crystal; space group; theory; volume of the conventional unit cell (hexagonal axes) [Å³]; number of atoms in the cell
rhombohedral Hf₄Ir₂Pd₂Sn₂SbAs; R3m, No. 160; MS2; 722.2; 36